In experiments on PdTe2 (Cd(OH)2 (C6) type, P-3m1), the linear thermal expansion coefficient is 12 10⁻⁶/K (along a, 293 to 847 K, high-temperature X-ray diffraction). GGA-PBEsol predicts that PdTe₂ in Pa-3 (remark: doubtful: the k-mesh, or the interpolation on it, may be too coarse) has a directionally averaged linear coefficient of thermal expansion (CTE) at 300 K of 11.19 ×10⁻⁶ K⁻¹ and an average Grüneisen parameter at 300 K of 1.714.